Computed values

Ta4BC [P4/mbm] | SG4 | unit cell volume: 313.6 Å³ | number of formula units Z: 4
ZrB (zirconium monoboride) [R-3m] | GGA-PBEsol | unit cell volume (hexagonal axes): 163.0 Å³ | number of atoms in the cell: 12
delafossite LaCuO2 [R-3m] | r²SCAN | unit cell volume (hexagonal axes, Z = 3): 217.1 Å³
YbMgB24C4 [Imm2] | r2SCANh | unit cell volume (60 atoms): 441.0 Å³
TiNi6Pb [P4/mmm] | rMS-RPBEl | unit cell volume: 99.68 Å³ | number of atoms in the cell: 8
K8HI4Cl3 [R-3m] | r2SCAN+rVV10 | unit cell volume (hexagonal axes, Z = 3): 1708 Å³ | volume per atom: 35.58 Å³
FeAu7 [Fm-3m] | MACE-MPA-0 (machine-learned potential) | unit cell volume (32 atoms): 563.1 Å³ | volume per atom: 17.60 Å³
Ba2PI [R-3m] | r²SCAN | unit cell volume (hexagonal axes): 489.1 Å³ | number of formula units Z: 3
Pb4CdSe2Te3 [I4mm] | r²SCAN | unit cell volume (Z = 2): 630.6 Å³
Co3PtO6 [P2/m] | r²SCAN | unit cell volume (10 atoms): 98.40 Å³
HfO2 (hafnium dioxide) [P3121] | GGA-PBEsol | unit cell volume: 218.8 Å³ | number of atoms in the cell: 9
Ba4AsSe3 [Pm-3m] | rMS-RPBEl | unit cell volume (Z = 1): 302.9 Å³ | volume per atom: 37.86 Å³
ZnGaAsS [Pmn21] | r²SCAN | unit cell volume: 169.7 Å³ | number of atoms in the cell: 8
ScAl2P3 [Cmc21] | r2SCANh | unit cell volume: 530.9 Å³ | number of atoms in the cell: 24 | volume per atom: 22.12 Å³
ZnGeF6 (zinc hexafluorogermanate) [P-31c] | OFR2 | unit cell volume: 181.7 Å³ | number of atoms in the cell: 16
Al2InB3Sb5As [P1] | GGA-PBEsol | unit cell volume (Z = 1): 276.4 Å³
Sc2MoO6 [P42/mnm] | r2SCAN+U | unit cell volume: 210.2 Å³ | number of formula units Z: 2
Al3N2Sb [P3m1] | SevenNet-l3i5 (machine-learned potential) | unit cell volume (6 atoms): 94.08 Å³
RuRhAl2 [Fm-3m] | r²SCAN | unit cell volume: 210.8 Å³ | number of formula units Z: 4 | volume per atom: 13.18 Å³
In3B2P2Sb3 [R3m] | r²SCAN | unit cell volume (hexagonal axes, 30 atoms): 742.6 Å³
YCo2Ir3 [Cmmm] | MACE-MPA-0 (machine-learned potential) | unit cell volume: 191.7 Å³ | number of formula units Z: 2
RhIr5 [Cmmm] | r²SCAN | unit cell volume (Z = 2): 169.4 Å³
La2Pd2AlInGa4 [Pmm2] | MACE-MPA-0 (machine-learned potential) | unit cell volume (10 atoms): 212.0 Å³
Ta2CrAg [P4/mmm] | GGA-PBEsol | unit cell volume (4 atoms): 63.71 Å³